Computed values

Task: estimate the DFT (r2SCAN) result for rhombohedral Al4RhYGe2 (No. 166).
Answer: energy above hull 0.0 meV/atom, cohesive energy 4.63 eV/atom, states at Fermi level 0.22 per eV per atom, unenhanced Sommerfeld coefficient 4.24 mJ/(mol K²) and density 4.83 g/cm³

Task: estimate the DFT (r2SCAN) result for CaRu2B2 (C2/c).
Answer: energy above hull 10 meV/atom, cohesive energy 5.82 eV/atom, states at Fermi level 0.41 per eV per atom, unenhanced Sommerfeld coefficient 4.85 mJ/(mol K²) and density 6.22 g/cm³

Task: estimate the PET-MAD, harmonic, at constant volume, on a structure that the potential relaxed and DFT didn't result for orthorhombic WSi3 (No. 51).
Answer: harmonic heat capacity at 298 K by a learned potential 83.2 J/(mol K)

Q: What does r²SCAN, harmonic, at constant volume give for BaZnH4 (Pnma)?
A: The harmonic heat capacity at 298 K by r2SCAN is 81.6 J/(mol K).

Task: estimate the r²SCAN+rVV10 result for amorphous Sn56In39Si5 oxide (remark: a learned potential made the glass).
Answer: vibrational entropy at 300 K 2.44 k_B per atom and zero-point energy 67.9 meV/atom

Q: What does DFT (r2SCAN) give for NZP-type rubidium zirconium phosphate (RbZr2(PO4)3)?
A: The isochoric heat capacity (50 K) is 63 J/(mol K), the isochoric heat capacity (100 K) is 139 J/(mol K), the isochoric heat capacity (200 K) is 239 J/(mol K), the isochoric heat capacity (298 K) is 301 J/(mol K), the isochoric heat capacity (600 K) is 391 J/(mol K) and the isochoric heat capacity (1000 K) is 425 J/(mol K).

Q: What does DFT (r2SCAN) give for Rh3Sb2Te2 (P21/c)?
A: The energy above hull is 79 meV/atom, the cohesive energy is 4.13 eV/atom, the states at Fermi level is 0.41 per eV per atom, the unenhanced Sommerfeld coefficient is 6.72 mJ/(mol K²), the density is 8.83 g/cm³ and the formation energy with spin-orbit coupling is -0.415 eV/atom.

Q: What does DFT (r2SCAN) give for tetragonal CuZrSiP (No. 129)?
A: The specific heat at 300 K is 0.427 J/(g K) and the electrons part of heat capacity is 0.4 J/(mol K).

Task: estimate the r²SCAN, harmonic, at constant volume result for orthorhombic IrNd2 (No. 62).
Answer: harmonic heat capacity at 298 K by r2SCAN 73.5 J/(mol K)

Task: estimate the DFT (r2SCAN) result for tetragonal Ca4GeS5 (No. 79).
Answer: vibrational entropy (50 K) 27 J/(mol K), vibrational entropy (100 K) 94 J/(mol K), vibrational entropy (200 K) 219 J/(mol K), vibrational entropy (298 K) 308 J/(mol K), vibrational entropy (600 K) 475 J/(mol K) and vibrational entropy (1000 K) 601 J/(mol K)

Task: estimate the r²SCAN+rVV10 result for tetragonal Ta4SeS (No. 99).
Answer: energy above hull 30 meV/atom, cohesive energy 7.14 eV/atom, states at Fermi level 0.59 per eV per atom, unenhanced Sommerfeld coefficient 8.34 mJ/(mol K²), density 12.93 g/cm³ and formation energy with spin-orbit coupling -0.619 eV/atom

Task: estimate the self-consistent phonons (a learned potential corrected by r²SCAN, on DFT's structure as the potential relaxed it when warm) result for Heusler Zn2AuCu (No. 225) (temperature: 300).
Answer: vibrational entropy at 300 K by SCPH in a potential corrected to r2SCAN 168.8 J/(mol K), temperature from which it is stable by SCPH in a potential corrected to r2SCAN 410 K and anharmonicity σ, without zero-point motion, at 300 K by SCPH in a potential corrected to r2SCAN 0.40